{"formula": "Ca3P6O6N8", "sg": "P-3", "xc": "HSE", "calculated smallest direct band-gap energy E_g,dir [eV]": 5.81, "calculated band gap with SOC [eV]": 5.77}
{"formula": "W2BiErO9", "sg": "Pnma", "xc": "r2SCAN+D4", "remark": "4f levels left out", "calculated smallest direct band-gap energy E_g,dir [eV]": 3.45}
{"formula": "NpCuPb2S5", "sg": "Cmc2_1", "xc": "HSE", "calculated smallest direct band-gap energy E_g,dir [eV]": 0.86}
{"formula": "MoTe3", "sg": "P2_1/c", "xc": "HSE", "calculated smallest direct band-gap energy E_g,dir [eV]": 0.48}